Calculated properties

When Ta4Mo3W (P4/mmm) (on the lattice of Ta4Nb3W) is calculated with PBEsol+DMFT, the electronic specific-heat coefficient γ is 16.584 mJ/(mol K²).

When Mn₂B₂Ga (Cmmm, no. 65) is calculated with PBEsol+DMFT, the electronic specific-heat coefficient γ is 18.160 mJ/(mol K²).

We ran PBEsol+DMFT on Pt₂NiIrAl₆ (P3m1, no. 156) and found that its electronic specific-heat coefficient γ is 6.92 mJ/(mol K²).

We ran PBEsol+DMFT on Ta₂W₃Nb₂ (R-3m, no. 166) and found that its electronic specific-heat coefficient γ is 13.797 mJ/(mol K²).

When barium rhodate (BaRhO3) (P6₃/mmc, no. 194) is calculated with PBEsol+DMFT, the electronic specific-heat coefficient γ is 9.805 mJ/(mol K²).

We ran PBEsol+DMFT on Y₆CoSb₂ (P-62m, no. 189) and found that its electronic specific-heat coefficient γ is 31.383 mJ/(mol K²).

We ran PBEsol+DMFT on Cs₂AgCuBr₆ (I4/mmm, no. 139) and found that its electronic specific-heat coefficient γ is 5.78 mJ/(mol K²).

We ran PBEsol+DMFT on Ni₅Sn (Cmmm, no. 65) and found that its electronic specific-heat coefficient γ is 31.050 mJ/(mol K²).